compound & symmetry & method & net magnetisation with non-collinear spins allowed [μB per formula unit] \\
\hline
K4LiBi11Fe12O38 & F-43m, No. 216 & r²SCAN+rVV10, by a search for non-collinear orders & 0.00 \\